EuAu$_2$(SO$_4$)$_4$ in C2/m, no. 12 by DFT (r2SCAN) => formation energy -1.38 eV/atom